Calculated properties

formula	space group	method	result
KCa(CO3)F	P-6m2	r2SCAN	volume of the conventional unit cell 99.61 Å³; number of atoms in the cell 7; volume per atom 14.23 Å³
RbPbCl3	Cm	r2SCAN+rVV10	volume of the conventional unit cell (Z = 2) 330.0 Å³
NiSi5	P-3m1	r2SCAN	volume of the conventional unit cell (Z = 2) 206.2 Å³
InB4N5	Imm2	r2SCAN	volume of the conventional unit cell 147.3 Å³; number of atoms in the cell 20